Calculated properties

| crystal | space group | functional | result |
|---|---|---|---|
| VAl5 | P6322, No. 182 | PBEsol | unit-cell volume 180.5 Å³; number of atoms in the cell 12 |
| LaFe2NiIn6 | Pmmn, No. 59 | PBE | unit-cell volume (Z = 2) 420.6 Å³; volume per atom 21.03 Å³ |
| NaIrAs | P4/nmm, No. 129 | r2SCAN | unit-cell volume (6 atoms) 114.5 Å³ |
| SmYbHf2Si8C3N11 | P1, No. 1 | r2SCAN | unit-cell volume (26 atoms) 294.1 Å³ |
| KAu | R-3m | rev-vdW-DF2 | unit-cell volume (hexagonal axes) 344.0 Å³; number of atoms in the cell 12; volume per atom 28.67 Å³ |
| BiSbSe2Te | R3m, No. 160 | optB88-vdW | unit-cell volume (hexagonal axes) 470.4 Å³; number of atoms in the cell 15 |
| YZr2VO8 | I-42m | r2SCAN | unit-cell volume 281.0 Å³; number of formula units Z 2 |
| cubic ReO3 | Pm-3m | r2SCAN | unit-cell volume (4 atoms) 53.40 Å³ |
| Sr4ZnAl | P4/mmm, No. 123 | r2SCAN | unit-cell volume 228.5 Å³; number of atoms in the cell 6 |
| Hf2Pd | I4/mmm, No. 139 | RPBE | unit-cell volume 120.3 Å³; number of formula units Z 2 |
| SrCd23Be6Se30 | P1, No. 1 | HSEsol | unit-cell volume 1528 Å³; number of formula units Z 1; volume per atom 25.46 Å³ |
| Cu3Ni4NbO12 | Cm, No. 8 | r2SCAN+U | unit-cell volume (40 atoms) 373.6 Å³; volume per atom 9.340 Å³ |